Simulation summary

| formula | symmetry | system | expt. | theory | remark | result |
|---|---|---|---|---|---|---|
| Ba2 Hf1 O6 Pd1 | Fm-3m, #225 | - | - | r2SCAN + SOC | - | valence-band spin splitting 0.00 meV; linear-in-k valence-band spin-splitting parameter 0.00 eV Å; conduction-band spin splitting 0.00 meV; conduction band spin splitting parameter α_c 0.00 eV Å |
| K4 Sb1 Se8 Y3 | R-3m, #166 | for T = 300 K | - | r2SCAN+rVV10 | - | lattice thermal conductivity κ_L in the a direction 3.0 W/(m K); b-axis lattice thermal conductivity 3.0 W/(m K); κ_L,c 1.9 W/(m K) |
| C6H2Br2ClF | P21/c, #14 | - | - | r2SCAN+rVV10 | - | average atomic basin volume of carbon from Bader analysis 9.8 Å3; average atomic basin volume of hydrogen from Bader analysis 5.8 Å3; average atomic basin volume of bromine from Bader analysis 32.3 Å3; average atomic basin volume of chlorine from Bader analysis 28.4 Å3; average atomic basin volume of fluorine from Bader analysis 16.4 Å3 |
| P-3m1 MgAl2C2 (0001) on R-3m LiCoO2 (0001) | - | - | - | r2SCAN+rVV10 | - | ideal work of separation 0.64 J/m2; minimum interfacial distance 2.36 angstrom; interfacial dipole shift 1.32 eV |
| Al2 Cu4 Fe1 Zn1 | P4/mmm, #123 | - | - | DFT-r2SCAN | - | unscreened free-carrier plasma energy ħω_p 6.73 eV; lowest principal unscreened plasma frequency 6.49 eV; energy of the lowest plasmon mode 15.51 eV; localised surface plasmon Q factor (−ε_1/ε_2) for 633 nm light 0.19; solar absorptance of an opaque sample 36 %; daylight transmission at 10 nm thickness 29 % |
| Co1 Nb1 Ru1 Sn1 | F-43m, #216 | - | - | DFT-r2SCAN | - | hull distance 30 meV/atom; crystal binding energy relative to isolated atoms 5.45 eV per atom; volumetric mass density 9.93 g cm⁻³; spin-orbit-corrected formation energy per atom -0.266 eV per atom |
| Ga3 Hf5 | P63/mcm, #193 | - | - | DFT-r2SCAN | - | CIE 1976 lightness 80; a* value -7; b* value 6; C* 10 |
| P3 Sc1 Sr3 | P21/c, #14 | - | - | r2SCAN+rVV10 | - | electron density-of-states effective mass 3.3 m0; conduction band effective density of states N_c at 300 K 1.5e+20 per cm³; splitting between the lowest and second-lowest conduction bands 0.00 eV; hole effective mass 2.9 m0; hole DOS effective mass 6.5 m0; valence band effective density of states N_v at 300 K 4.2e+20 per cm³ |
| ordered Ti2Ga2.5Al0.5 | P4/m, #83 | - | - | DFT-r2SCAN | - | ε_1 at 633 nm 4.2; imaginary permittivity ε″ at 633 nm 21 |
| Ba1 Cu2 O5 Y1 | P4/mmm, #123 | - | - | DFT-r2SCAN | - | magnetization M 0.00 Bohr magnetons per atom |
| ordered Zn0.25Cd0.75S | I-42m, #121 | - | - | DFT-HSE06 | - | calculated bandgap energy 2.32 eV |
| cotunnite HfO2 | - | uniaxially strained by -3% along [010] | unstrained HfO2 (phase not stated): density = 10.2 g/cm³ | DFT-r2SCAN | - | unit-cell parameter a 5.583 angstrom; unit-cell edge length b 3.217 angstrom; lattice parameter c 6.518 angstrom; volumetric mass density 11.94 g cm⁻³; mean nearest-neighbour distance 2.139 angstrom; shortest Hf–neighbor distance in the first coordination shell 2.104 angstrom |
| Ir1 La1 P2 Ru1 | P4/nmm, #129 | neutral lanthanum interstitial, 30-atom cell, chemical potentials of the pure elements | - | PET-OMAD-S (machine-learned potential) | - | formation enthalpy 4.98 eV |
| P42/mnm IrO2 (100) contact to Ia-3 Gd2O3 (110) | - | - | - | r2SCAN+rVV10 with HSE06 band edges | this method failed a lab check: a barrier's change between two metals on one substrate; 4f levels left out | φ_Bn 3.24 eV; φ_Bp 2.15 eV |
| In0.125Ga0.875Sb/Al0.4375Ga0.5625Sb on GaSb(001) | - | - | - | HSE06 + SOC | - | conduction-band edge of the second layer above that of the first layer 0.429 eV; valence-band edge of the first layer above that of the second layer 0.238 eV; calculated E_g(first layer) 0.453 eV; calculated E_g(second layer) 1.12 eV |
| B-phase VO2 | - | - | - | DFT-HSE06 | - | magnitude of the largest V magnetic moment within atomic spheres 0.86 Bohr magnetons |
| Ag1 Ge2 Sr1 | Pnma, #62 | - | - | DFT-r2SCAN | - | average interband ε₂ between 800 and 2500 nm 16 |
| As2 Sn2 Te5 | P-3m1, #164 | ε_biax = -1% in the (0001) plane | - | r2SCAN+rVV10 | - | V/N 29.5 Å^3/atom |
| Rh | Fm-3m | - | plasma energy = 5.19 eV (from infrared Drude fit, optical) | DFT-r2SCAN | - | unscreened free-carrier plasma energy ħω_p 10.32 eV; energy of the lowest plasmon mode 9.12 eV; localised surface plasmon Q factor (−ε_1/ε_2) for 633 nm light 1.2; solar absorptance of an opaque sample 16 %; daylight transmission at 10 nm thickness 10 %; average interband ε₂ between 800 and 2500 nm 58 |
| Ba2LuIrO6 | Fm-3m | - | - | DFT-PBEsol | - | current-weighted average electron MFP ⟨ℓ⟩ at 300 K 5.3 nm; transport spin polarization P (majority minus minority) -100 % |
| Ca1 Ir1 O6 Y2 | P21/c, #14 | - | - | DFT-r2SCAN | - | E_form -2.79 eV per atom |
| Ca2 Mn1 O6 Ta1 | P21/m, #11 | - | - | r2SCAN+U | - | rms displacement of Ta along the a axis at 298 K 0.057 angstrom; r.m.s. amplitude of vibration of tantalum parallel to the b axis at 298 K 0.053 angstrom; root mean square atomic displacement (Ta, ∥ c, 298 K) 0.056 angstrom; rms displacement of O along the a axis at 298 K 0.080 angstrom; r.m.s. amplitude of vibration of oxygen parallel to the b axis at 298 K 0.081 angstrom; root mean square atomic displacement (O, ∥ c, 298 K) 0.082 angstrom |
| Er1 Mn1 O3 | Pnma, #62 | - | - | r2SCAN+U | - | K_0 181 GPa |
| Li8 O9 Ta2 | P-1, #2 | fluorine substituting for oxygen, Wyckoff site 2i, x = 0.02, y = 0.35, z = 0.86 | - | r2SCAN with HSE06 band edges | further charges may be stable | zero-phonon energy for hole capture at a centre of charge 0 4.57 eV; relaxation energy for hole capture in charge state 0 1.20 eV; ⟨ħω⟩ (h⁺ capture, initial q = 0) 85 meV; lower bound on the electron–phonon coupling strength (Huang–Rhys S) for hole capture at defect charge 0 14.1; classical hole capture barrier (q = 0) 2.38 eV; E_em (radiative h⁺ capture, initial charge 0) 3.38 eV |
| Au1 Cu1 Ru1 V1 | Pmmm, #47 | - | - | PET-OMat-S (machine-learned potential) | without LO-TO splitting | highest optical phonon frequency at Γ 232 cm-1 |
| Mg3 Nb2 O8 | C2/m, #12 | uniaxially strained by -3% along [100] | - | DFT-PBEsol | - | strong optical absorption onset E_onset at 10 μm⁻¹ 4.822 eV; reflectance R at λ = 589 nm 13.08 %; n(589 nm) 2.133; 589 nm extinction coefficient 0.000; n(193 nm) 2.227; 193 nm extinction coefficient 1.051 |
| Al3 Ir2 Ni1 Sc1 Ti2 | Amm2, #38 | - | - | DFT-r2SCAN | - | scandium 3d density of states at the Fermi energy per eV per scandium atom 0.56; titanium 3d density of states at the Fermi energy per eV per titanium atom 0.91; nickel 3d density of states at the Fermi energy per eV per nickel atom 0.48; iridium 5d density of states at the Fermi energy per eV per iridium atom 0.33; aluminum 3p density of states at the Fermi energy per eV per aluminum atom 0.48 |
| In2Ga4P3Sb3 | P3m1 | - | - | PET-OMat-S (machine-learned potential) | - | modulus of rigidity (Hill average) 30.07 GPa; isotropic Young's modulus in the Voigt–Reuss–Hill (VRH) scheme 75.53 GPa; elastic tensor component C11 96.97 GPa; elastic tensor component C12 31.93 GPa; elastic tensor component C13 24.57 GPa; elastic tensor component C33 108.2 GPa |
| CaZn6Ga6 | Immm | - | - | DFT-r2SCAN | - | unscreened free-carrier plasma energy ħω_p 6.28 eV; lowest principal unscreened plasma frequency 5.94 eV; energy of the lowest plasmon mode 13.21 eV; localised surface plasmon Q factor (−ε_1/ε_2) for 633 nm light 0.96; solar absorptance of an opaque sample 19 %; daylight transmission at 10 nm thickness 10 % |
| Si1 Ti3 | I4/mmm, #139 | - | - | DFT-r2SCAN | - | elastic stiffness constant C11 190 GPa; elastic stiffness constant C12 141 GPa; elastic stiffness constant C13 85.1 GPa; elastic stiffness constant C33 241 GPa; elastic stiffness constant C44 103 GPa; elastic stiffness constant C66 130 GPa |
| YRu4Si6 | I-42m | - | - | rev-vdW-DF2 | doubtful: it includes the strain energy of another functional's geometry | E_form -0.54 eV per atom |
| Cl6 Hg1 Th1 | R-3, #148 | - | - | r2SCAN + SOC | - | valence-band spin splitting 0.00 meV; linear-in-k valence-band spin-splitting parameter 0.00 eV Å; conduction-band spin splitting 0.00 meV; conduction band spin splitting parameter α_c 0.00 eV Å |